DFT results

Formula	Space group	Theory	Remark	Net moment per formula unit [μB]
rhombohedral Nb2MoTe2Se4	R3m	r2SCAN+rVV10	-	1.69
beta-NaLiSO4	-	r2SCAN	-	0.00
orthorhombic CdAs2	C222_1	r2SCAN	-	0.00
monoclinic RuP2O6	C2/c	r2SCAN	-	0.00
trigonal CdSb4S4	P-3m1	r2SCAN+D4	-	0.00
Sn3SiO8	P3221	r2SCAN	-	0.00
orthorhombic Ca4Ni6WO16	Fmm2	r2SCAN	-	0.00
monoclinic Mn2Cr3WB8	C2	BEEF-vdW	another spin order may be lower	2.47
monoclinic Zr8Cr7Si15	C2	r2SCAN	-	0.00
rhombohedral ScZrMnCo3	R3m	r2SCAN	-	5.19
TaMn2AlB4	Pmmm	r2SCAN	another spin order may be lower	4.53
Li2CoCl4	P2/m	r2SCAN+U	-	0.00
cubic MnAu	Pm-3m	LDA	not the ground state	3.83
cubic HfZn	Pm-3m	r2SCAN	-	0.00
Ni2Al3Si	P-3m1	r2SCAN	-	0.00
trigonal Co3CuInBi	P3m1	r2SCAN	another spin order may be lower	3.53
monoclinic Cs4Zn2SnGeTe8	Cc	r2SCAN+rVV10	-	0.00
hexagonal PuPdIn	P6_3/mmc	r2SCAN	-	0.00
Fe6CdO8	I4/m	r2SCAN	-	0.00
KNaNi2O4	Cm	r2SCAN+U	-	0.00
tetragonal SrCu2	I4_1/amd	r2SCAN	-	0.00
tetragonal Mn2SnSiO6	I4_1/acd	r2SCAN+U+rVV10	the magnetic order is undecided	0.00
TiAlAs2	P-4m2	BLYP	another spin order may be lower	0.96
AcF3	P63/m	r2SCAN	-	0.00
trigonal MnNi3Ga2	P-3m1	AM05	other calculations of this phase find no net moment	3.91
monoclinic Sr2GeS4	P2_1	r2SCANh	-	0.00
anticotunnite Li2S	-	PBE	-	0.00
tetragonal UAg2Ge2	I4/mmm	PBEsol	other calculations of this phase find no net moment	2.70
trigonal Ba2(BO3)Br	P-3m1	r2SCAN	-	0.00
tetragonal Cu8Ga	I4/mmm	r2SCAN	-	0.00
cubic VFeCoZn	P-43m	PBE	-	0.00
trigonal TbInSb2	P3m1	r2SCAN+rVV10	4f moments left out	0.00